Computed values

[HSE06 with spin-orbit coupling where it matters, at 300 K] AuSiP [R3m]: density of states effective mass of holes calculated with the HSE06 hybrid functional = 7.11 m_e